Al2O3 (Cmc21) by r2SCAN -> longest distance from O to its first shell of neighbours 1.800 Å
monoclinic Sn2SeSO10 (C2), at 6 GPa by HSE06 -> longest distance from O to its first shell of neighbours 1.908 Å, change in volume -8.282 %